Mg3SeS2 (space group P-3m1, no. 164), temperature: 600, bands: hse06, carriers: holes, doping: 19 / derived from AMSET without the carriers' screening of phonons (r2SCAN's bands fitted to HSE06's, with spin-orbit coupling), and from the phonons' Boltzmann equation (r2SCAN) / peak figure of merit with holes at 600 K for the lattice scaled from 300 K 0.0415
ordered Mg0.75Hg0.25Te (space group I-42m, no. 121), temperature: 300 / derived from AMSET without the carriers' screening of phonons (r2SCAN's bands fitted to HSE06's, with spin-orbit coupling), and from the phonons' Boltzmann equation (r2SCAN+rVV10) / peak figure of merit with holes at 600 K for the lattice scaled from 300 K 0.441